DFT results

[r2SCAN+rVV10] Li2CaNpBr8 [P-1]: calculated direct band gap = 1.63 eV, calculated Eg^SOC = 1.52 eV
[HSE06] Sr7Hf(BO3)6 [R-3], (10-11) surface, ending in Sr over O, from the bulk band edges: surface electron affinity (EA) = -0.40 eV
[r²SCAN] Y4Pt2Ag [No. 166]: ε2^inter(0.5 eV) = 84, ε2^inter(0.75 eV) = 43, ε2^inter(1 eV) = 29, ε2^inter(1.25 eV) = 19, ε2^inter(1.5 eV) = 14, ε2^inter(2 eV) = 6.7
[PBEsol] Fr2CuCl5 [No. 123], (001) plane strained biaxially by -1.5% (remark: doubtful: the k-mesh, or the interpolation on it, may be too coarse): highest spin magnetic moment among all atomic sites = 0.270 Bohr magnetons
[r2SCAN+U] Mn3Cr3V2O16 [P1]: electron effective mass = 13.00 mₑ
[r²SCAN] Cr4Mn [No. 87]: mean atoms-in-molecules (AIM) charge on Cr = 0.03 e, mean atoms-in-molecules (AIM) charge on Mn = -0.12 e
[r²SCAN] Sc2NbRh5 [Pbam]: average Bader volume per Sc atom = 9.6 Å3, average Bader volume per Nb atom = 12.7 Å3, average Bader volume per Rh atom = 18.6 Å3
[r²SCAN] Ni8Cu3ZnGa2Ge5 [No. 1]: magnetization M = 0.00 μB/atom